DFT results

r2SCAN meta-GGA run on ErNi10Si2 (space group P4/nmm) finished: L* value = 82, a* = 0.00, color parameter b* = 1, C* value in CIELAB color space = 1
r2SCAN meta-GGA run on Cd2Er (space group P6/mmm, no. 191) finished: L* value = 76, a* = 8, color parameter b* = 8, C* value in CIELAB color space = 11
r2SCAN meta-GGA run on Ni2DyB2 (space group C2/c, no. 15) finished: L* value = 76, a* = -3, color parameter b* = 6, C* value in CIELAB color space = 6
r2SCAN meta-GGA run on NiY2Te (space group Cmcm, no. 63) finished: L* value = 68, a* = -2, color parameter b* = 6, C* value in CIELAB color space = 6
r2SCAN meta-GGA run on Y2Cu2Ag (space group Cmmm) finished: L* value = 77, a* = 7, color parameter b* = 12, C* value in CIELAB color space = 14
r2SCAN meta-GGA run on GaAu6Ba (space group R-3m, no. 166) finished: L* value = 83, a* = 0.00, color parameter b* = 5, C* value in CIELAB color space = 5
r2SCAN meta-GGA run on HfSc2Si2 (space group P4/mbm, no. 127) finished: L* value = 73, a* = 1, color parameter b* = 2, C* value in CIELAB color space = 2
r2SCAN meta-GGA run on SnZn2Mg2 (space group Cmmm, no. 65) finished: L* value = 90, a* = -2, color parameter b* = 0.00, C* value in CIELAB color space = 2
r2SCAN meta-GGA run on Pt2Rh2Ca3Ge4 (space group Immm, no. 71) finished: L* value = 79, a* = -1, color parameter b* = 4, C* value in CIELAB color space = 4
r2SCAN meta-GGA run on Ru2MgSb (space group Fm-3m, no. 225) finished: L* value = 73, a* = -4, color parameter b* = -3, C* value in CIELAB color space = 5
r2SCAN meta-GGA run on Pd14TiZr (space group P4/mmm, no. 123) finished: L* value = 83, a* = 0.00, color parameter b* = 2, C* value in CIELAB color space = 2
r2SCAN meta-GGA run on SnPd4Ba2Sb3 (space group P-4m2, no. 115) finished: L* value = 74, a* = 8, color parameter b* = 29, C* value in CIELAB color space = 30
r2SCAN meta-GGA run on Ti6CBi (space group R-3m, no. 166) finished: L* value = 81, a* = -2, color parameter b* = 7, C* value in CIELAB color space = 7
r2SCAN meta-GGA run on AgNiSrGe2 (space group I-4m2, no. 119) finished: L* value = 69, a* = -2, color parameter b* = -9, C* value in CIELAB color space = 10
r2SCAN meta-GGA run on Pt3Ir3Zr2 (space group Pmmm, no. 47) finished: L* value = 76, a* = 1, color parameter b* = -7, C* value in CIELAB color space = 7
r2SCAN meta-GGA run on ScZn2Ge (space group P4/mmm) finished: L* value = 85, a* = -1, color parameter b* = 1, C* value in CIELAB color space = 1
r2SCAN meta-GGA run on NbVW4Mo2 (space group P-4m2) finished: L* value = 80, a* = 1, color parameter b* = 0.00, C* value in CIELAB color space = 1
r2SCAN meta-GGA run on GaInAu2 (space group C2/m, no. 12) finished: L* value = 94, a* = -1, color parameter b* = 0.00, C* value in CIELAB color space = 1
r2SCAN meta-GGA run on AlZnZr2 (space group Cmmm, no. 65) finished: L* value = 75, a* = 2, color parameter b* = 3, C* value in CIELAB color space = 4
r2SCAN meta-GGA run on RhPd2Al2 (space group Cmmm) finished: L* value = 76, a* = 1, color parameter b* = 5, C* value in CIELAB color space = 5
r2SCAN meta-GGA run on LaIr2Ga3 (space group Cmcm) finished: L* value = 77, a* = 0.00, color parameter b* = 10, C* value in CIELAB color space = 10
r2SCAN meta-GGA run on Sn4Pd3IrSr2 (space group P-4m2, no. 115) finished: L* value = 81, a* = 2, color parameter b* = 12, C* value in CIELAB color space = 12
r²SCAN+rVV10 run on K2Zn2BiAs (space group P-6m2) finished: L* value = 66, a* = -4, color parameter b* = -2, C* value in CIELAB color space = 4
r2SCAN meta-GGA run on AlPd2 (space group Pnma, no. 62) finished: L* value = 82, a* = 0.00, color parameter b* = 9, C* value in CIELAB color space = 9